{"formula": "HfZn₃", "sg": "Pm3̄m, No. 221", "xc": "r2SCAN", "volume of the conventional unit cell (4 atoms) [Å³]": 63.88}
{"formula": "NpN", "sg": "Fm3̄m, No. 225", "xc": "LDA", "unit cell volume [Å³]": 107.7, "number of atoms in the cell": 8, "volume per atom [Å³]": 13.47}